Computed values

CdZn3Te4 (space group P-43m), point defect Li_Cd, at the allowed chemical potentials that minimize its formation energy
functional: r2SCAN+rVV10 with HSE06 band edges
formation energy with Fermi level at valence band top (charge +1): 1.43 eV
formation energy with Fermi level at valence band top (charge 0): 0.84 eV
formation energy with Fermi level at valence band top (charge -1): 0.92 eV

Ta4VRu3 (space group Pmmm)
functional: r2SCAN
states at the Fermi level: 0.50 per eV per atom

NaTlCaCl6 (space group P-31c)
functional: r2SCAN+rVV10
field gradient Vzz (Na): 0.033 ×10²¹ V/m²
field gradient's asymmetry (Na): 0.00
quadrupole coupling size (Na): 0.083 MHz
highest NQR line (Na): 0.042 MHz
field gradient Vzz (Tl): 1.11 ×10²¹ V/m²
field gradient's asymmetry (Tl): 0.00

MoAlSi (space group P3_112)
functional: PBEsol
density: 5.95 g/cm³
energy above competing phases: 12 meV/atom
states at Fermi level: 0.57 per eV per atom

Sc2InGe2 (space group P4/mbm)
functional: r2SCAN
reflectance (450 nm): 57 %
reflectance (550 nm): 55 %
reflectance (633 nm): 56 %
reflectance (650 nm): 56 %

Co2NbTe6 (space group C2/m)
functional: r2SCAN
volume: 26.2 Å³/atom

Mg2HfZrAu4 (space group P4/mmm)
functional: HSEsol+SOC
density of states within about 0.2 eV of the Fermi level: 0.420 states/eV per atom

Ba2BiFeS5 (space group Pnma)
functional: r2SCAN+rVV10
mean phonon frequency (Ba): 84 cm-1
mean phonon frequency (Bi): 78 cm-1
mean phonon frequency (Fe): 219 cm-1
mean phonon frequency (S): 210 cm-1

SrPd2Si2 (space group I4/mmm)
functional: r2SCAN
plasma energy (a): 5.3 eV
plasma energy (c): 5.6 eV

C8H12FeKN8 (space group C2/c)
functional: r2SCAN+rVV10
nearest neighbours (N–H): 1.02 Å
nearest neighbours (C–H): 1.09 Å
nearest neighbours (C–N): 1.16 Å
nearest neighbours (Fe–C): 1.91 Å
nearest neighbours (K–N): 2.82 Å

Na3RhH6 (space group Pnma)
functional: r2SCAN shifted to the HSE06 gap
refractive index at 589 nm (along a): 1.87
refractive index at 589 nm (along b): 1.86
refractive index at 589 nm (along c): 1.84

Na2OsO5(O2) (space group P2_1)
functional: r2SCAN
energy above hull: 33 meV/atom
cohesive energy: 4.12 eV/atom
density: 3.51 g/cm³
formation energy with spin-orbit coupling: -1.099 eV/atom

Sc7AsS5 (space group Cmcm), (130) face, ScAs (out of Sc3As) termination above 2 Sc (out of Sc3As) and 2 S
functional: r2SCAN
tensile surface stress averaged over directions: 1.5 N/m

KCuPdSe5 (space group P2_1/m)
functional: r2SCAN
electrons per atom (filled shells, Se 4p): 4.4
band centre from the valence band top (filled shells, Se 4p): -3.28 eV

Na2PbGeSe4 (space group Cm), (010) in-plane biaxial strain of +1.5%
functional: SevenNet-l3i5 (machine-learned potential)
lowest optical phonon at the zone centre (negative if imaginary): 38.80 cm⁻¹

Mg4Ti3VN8 (space group R-3m), double counting: fixed, bands: pbesol, kelvin: 600
functional: PBEsol+DMFT at 600 K with a fixed double counting, paramagnetic
paramagnet's gap by DMFT: 0.0 eV
mass enhancement by DMFT: 1.55
electronic heat capacity coefficient γ by DMFT, per formula unit: 18.3 mJ/(mol K²)
paramagnet's largest lasting local moment along one axis by DMFT: 0.62 μB
largest instantaneous local moment along one axis by DMFT: 1.70 μB